DFT results

formula & space group & functional & electronic specific heat coefficient [mJ/(mol K²)] \\
\hline
Sc4Zr3TiIn4 & C2/m & PBEsol+DMFT & 65.32 \\
MoCoCu2 & P4/mmm & PBEsol+DMFT & 21.136 \\
TiCo2NiSi2 & Pmn21 & PBEsol+DMFT & 16.194 \\
Zr2Sn2FeNi & P4212 & PBEsol+DMFT & 6.462 \\
orthorhombic Hf$_{2}$TiCN$_{2}$ & Imm2 & PBEsol+DMFT & 4.584 \\
tetragonal TaNiIr$_{2}$ & I-4m2 & PBEsol+DMFT & 14.672 \\
tetragonal LaCo$_{5}$Al$_{2}$ & I4/mmm & PBEsol+DMFT & 70.536 \\
tetragonal MnNiSi$_{4}$ & P4/mmm & PBEsol+DMFT & 9.216 \\